Q: What does MEAM (force field) give for MnCo7 [#123]?
A: The unit cell volume (Z = 1) is 88.88 Å³.